Calculated properties

In the lab, MgHg2 (I4/mmm) shows a formation enthalpy of -60.5 kJ/mol (298 K, Knudsen effusion mass spectrometry). At the DFT (r2SCAN) level, MgHg2 (I4/mmm) shows a formation energy of -0.13 eV/atom. At the DFT (r2SCAN) level, ordered Li2Se0.5S0.5 (P4/mmm) shows a bulk modulus of 39 GPa. According to r2SCAN+rVV10, Pb (001) bonded to C (111) (diamond structure) has a spacing of 2.95 Å. At the DFT (r2SCAN) level, Mn2Co3IrAl2 (P-4m2) shows a site moments (Mn) of 3.00 μB and a site moments (Al) of -0.09 μB. According to MACE-MPA-0 (a learned potential that was trained on PBE), at its own relaxed structure and not DFT's, orthorhombic VIr has a formation energy of -0.51 eV/atom. According to r2SCAN+U, SrMoF6 (P312) has a magnetic moment of 0.25 μB/atom. According to DFT (r2SCAN), ordered CuIn0.5Al0.5Se0.5S1.5 (P1) (300 K) has a median free path (heat carriers) of 170 nm, a median speed (heat carriers) of 2.6 km/s and a median lifetime (heat carriers) of 57 ps. At the DFT (r2SCAN) level, CoIr (Pmmn) shows a magnetic moment of 1.12 μB/atom. At the r2SCAN+rVV10 level, LaTb2Se4 (Cmcm) shows a density of 6.80 g/cm³, an energy above competing phases of 5 meV/atom and a states at Fermi level of 0.29 per eV per atom. According to DFT (r2SCAN), ScNi4Ir (F-43m) has a bulk modulus of 204 GPa. At the DFT (r2SCAN) level, La2IrSn (Cmcm) shows a field gradient Vzz (La) of -7.41 ×10²¹ V/m², a field gradient's asymmetry (La) of 0.59, a quadrupole coupling size (La) of 36.9 MHz, a highest NQR line (La) of 7.62 MHz, a field gradient Vzz (Sn) of -15.8 ×10²¹ V/m² and a field gradient's asymmetry (Sn) of 0.84. According to r2SCAN + spin-orbit coupling, C32H26O6 (P-1) has a valence spin splitting of 0.00 meV, a valence spin splitting coefficient α of 0.00 eV Å, a conduction spin splitting of 0.00 meV and a conduction spin splitting coefficient α of 0.00 eV Å. According to r2SCAN+rVV10, CsNbOCl4 (C2) has an energy above hull of 15 meV/atom, a cohesive energy of 4.37 eV/atom and a density of 3.52 g/cm³. According to DFT (r2SCAN), ZrSb(PO4)3 (R3c) has an electrons per atom (filled shells, P 3p) of 1.0, a band centre from the valence band top (filled shells, P 3p) of -5.15 eV, an electrons per atom (filled shells, O 2p) of 5.0 and a band centre from the valence band top (filled shells, O 2p) of -2.82 eV. According to DFT-PBEsol, Mg2Hg2SSe3 (P3m1) (-2% biaxial strain in the (10-10) plane) has a lowest optical phonon at the zone centre (negative if imaginary) of 17.30 cm⁻¹. According to PET-MAD-S 1.6+D3(BJ) (machine-learned potential), GaBr2I (P-1) (pressure: 2 GPa) has a lowest optical phonon at the zone centre (negative if imaginary) of 39.30 cm⁻¹. According to hybrid DFT (HSE06), TlIrF6 (R-3m) has a computed least direct gap of 1.66 eV. At the DFT (r2SCAN) level, Mg4Co2In5 (P2/m) shows a bulk modulus of 55 GPa. At the DFT (r2SCAN) level, BaCaBiSbO6 (P222) shows a density of 6.75 g/cm³. At the r2SCAN+rVV10 level, La2Ni2I (P-6m2) shows a states at Fermi level with spin-orbit coupling of 0.87 per eV per atom. According to HISS, Sr2CdSb2 (Cmc21) has a computed smallest direct gap of 1.488 eV. At the r2SCAN with HSE06 band edges level, substitutional Cl on the O site in orthorhombic dibarium silicate (Wyckoff position 4c at (0.19, 0.25, 0.43), growth conditions giving the defect its lowest formation energy) (remark: further charges may be stable) shows a formation energy with Fermi level at valence band top (charge 0) of 3.89 eV and a formation energy with Fermi level at valence band top (charge -1) of 8.83 eV. According to r2SCAN+rVV10, ordered W0.5Mo0.5S2(010) (Amm2) (top layer 2 S, then WMo) has an outer atoms move out from slab middle (S) of 0.00 Å. At the DFT (r2SCAN) level, tetragonal pentatungsten trisilicide shows a wavelength (dip in reflectance) of 510 nm and a reflectance (dip in reflectance) of 48 %. At the DFT-PBEsol level, LuScIn4S8 (C2/m) (-1% biaxial strain parallel to (010)) shows a lowest optical phonon at the zone centre (negative if imaginary) of 47.10 cm⁻¹. According to hybrid DFT (HSE06), K5WO6 (C2/m) has a sizes of the largest moments within atomic spheres (O) of 0.26 μB. At the DFT (r2SCAN) level, sodium yttrium oxide (C2/c) shows an electron mass (at 7° from the normal to the ab plane) of 0.74 m_e, an electron mass (along b) of 0.89 m_e and an electron mass (at 7° from a) of 0.92 m_e. According to r2SCAN+rVV10, C12H12N4O3 (P-1) has a hole mass (along [011]) of 1.9 m_e, a hole mass (at 10° from [1−11]) of 5.4 m_e and a hole mass (at 18° from [110]) of 25 m_e. According to r2SCAN+rVV10 with HSE06 band edges, Ni (111) bonded to KCl (110) (rock salt type) has an electron barrier of 2.55 eV. According to DFT (r2SCAN), LiNbSeS (P-3m1) has a field gradient Vzz (Nb) of -3.07 ×10²¹ V/m², a field gradient's asymmetry (Nb) of 0.00, a quadrupole coupling size (Nb) of 23.7 MHz, a highest NQR line (Nb) of 3.96 MHz, a field gradient Vzz (Se) of -2.75 ×10²¹ V/m² and a field gradient's asymmetry (Se) of 0.00. According to hybrid DFT (HSE06), Ag3ZrF8 (Pm-3m) has a sizes of the largest moments within atomic spheres (Ag) of 0.26 μB. At the r2SCAN+rVV10 level, TlYCdCl6 (P-31c) (remark: has imaginary modes) shows a most imaginary phonon frequency of -9 cm-1 and a highest phonon frequency of 292 cm-1.